DFT results

1. Sr2Bi3 (space group Pnna), (010) surface: r²SCAN surface energy 0.46 J/m²
2. BaGa3Sn (space group I4mm), (100) surface: r²SCAN surface energy 0.58 J/m²
3. hafnium tin carbide Hf4Sn2C3 (space group P-3m1, No. 164), (0001) surface: r²SCAN surface energy 0.53 J/m²
4. yttrium aluminum carbide YAl3C3 (space group P63/mmc, No. 194), (0001) surface, half a layer of Y termination above C: r²SCAN surface energy 2.40 J/m²
5. GdRuGa3 intermetallic (space group Pm-3m, No. 221), (111) surface: r²SCAN+rVV10 surface energy 1.76 J/m²
6. Rh2CoSn intermetallic (space group I4/mmm, No. 139), (101) surface, half a layer of Sn termination above Rh: r²SCAN surface energy 1.94 J/m²
7. HfNi2Al5 intermetallic (space group I4/mmm, No. 139), (114) surface, no spin: r²SCAN+rVV10 surface energy 1.95 J/m²
8. L12 FeNi3(311) slab, 6.3 Å film: GGA-PBEsol surface energy 2.85 J/m²
9. thallium actinium oxide TlAcO3 (space group P21/m, No. 11), (10-2) surface: r²SCAN surface energy 0.60 J/m²
10. B2CaO8Si2(1-10) slab (space group P-1, No. 2): r²SCAN+rVV10 surface energy 0.86 J/m²
11. Ba2HgGe (space group Fm-3m), (111) surface: r²SCAN surface energy 0.48 J/m²
12. Ca2Ga3 intermetallic (space group Fdd2, No. 43), (011) surface: r²SCAN surface energy 0.88 J/m²
13. L12 Rh3Ta(111) slab (space group Pm-3m, No. 221), 17.8 Å film: vdW-DF3-opt1 (remark: doubtful: it includes the strain energy of another functional's geometry) surface energy 2.80 J/m²
14. AlAsCaO6Sr(021) slab (space group Cm, No. 8): r²SCAN (remark: may be polar) surface energy 1.26 J/m²
15. iridium silicide Ir2Si (space group Pnma, No. 62), (001) surface, 11.5 Å film: SevenNet-l3i5 (machine-learned potential) surface energy 2.02 J/m²
16. Fe2CoRh intermetallic (space group P4/mmm, No. 123), (102) surface: r²SCAN surface energy 2.31 J/m²
17. CaSn4Te5 (space group R-3m), (0001) surface: r²SCAN+rVV10 surface energy 0.41 J/m²
18. KO6TeV(10-13) slab (space group P-31c, No. 163): r²SCAN (remark: may be polar) surface energy 0.48 J/m²
19. 2H delafossite silver indium oxide(10-10) slab: r²SCAN surface energy 0.83 J/m²
20. scandium platinum silicide Sc2Pt3Si2 (space group Pbam, No. 55), (010) surface: r²SCAN surface energy 1.93 J/m²
21. niobium(111) slab (space group Fd-3m, No. 227), 6.6 Å film: GGA-PBEsol surface energy 2.62 J/m²; vs measured: Nb (Im-3m): mean surface energy 2.1 J/m² (high temperature, near melting point)
22. BaMgAuZn intermetallic (space group R3m, No. 160), (11-20) surface, 4.7 Å film: rev-vdW-DF2 (remark: doubtful: it includes the strain energy of another functional's geometry) surface energy 0.67 J/m²
23. Nb5Ge4 (space group Pnma), (011) surface: GGA-PBEsol surface energy 1.84 J/m²
24. SrAuSn2 (space group Cmcm), (100) surface, ending in SrAuSn2 over SrAuSn2: r²SCAN surface energy 0.64 J/m²